DFT results

[r²SCAN] Y₃RhPt₂Zn₂Sn (Amm2), 119Sn Mössbauer effect: Sn isomer shift relative to CaSnO₃ or SnO₂ = 1.72 mm/s, ΔE_Q(Sn) = -0.21 mm/s, V_zz at the Sn nucleus = 2.17 ×10²¹ V/m², electric field gradient asymmetry η at the tin nucleus = 0.96